Simulation summary

MACE-MPA-0 (machine-learned potential) run on tetragonal MgMnAu₂ in P4/mmm finished: cell volume V = 69.35 Å³, number of formula units Z = 1, volume per atom = 17.34 Å³
GGA-PBE run on Ag2TaNbO6 in R3 finished: cell volume V (hexagonal axes) = 375.6 Å³, number of atoms in the cell = 30, volume per atom = 12.52 Å³
GFN1-xTB (tight binding) run on monoclinic InB₃P₂As₂ in Cm finished: cell volume V (16 atoms) = 247.6 Å³
GGA-PBEsol run on orthorhombic RuCrAs₂ in Pmc2₁ finished: cell volume V (8 atoms) = 118.4 Å³
r2SCAN meta-GGA run on mullite-type Bi₂Fe₄O₉ finished: cell volume V (Z = 2) = 406.5 Å³
GGA-PBEsol run on tetragonal ZrRuIr₂ in P4/mmm finished: cell volume V = 60.35 Å³, number of atoms in the cell = 4, volume per atom = 15.09 Å³
r2SCAN meta-GGA run on orthorhombic TiIrAl₂ in Cmmm finished: cell volume V = 118.9 Å³, number of formula units Z = 2
SevenNet-l3i5 (machine-learned potential) run on orthorhombic Ti₅Ir in Cmmm finished: cell volume V (12 atoms) = 196.6 Å³
GGA-PBEsol run on Fe3PtNi4 in P-1 finished: cell volume V = 91.20 Å³, number of atoms in the cell = 8, volume per atom = 11.40 Å³
r2SCAN meta-GGA run on tetragonal LaAg₈Zn₄ in I4/mmm finished: cell volume V (26 atoms) = 461.2 Å³
PET-OMat-S (machine-learned potential) run on cubic SnSe₂ in Pa-3 finished: cell volume V = 314.2 Å³, number of formula units Z = 4
rSCAN run on tetragonal PtCuAgZn in P4mm finished: cell volume V (4 atoms) = 57.23 Å³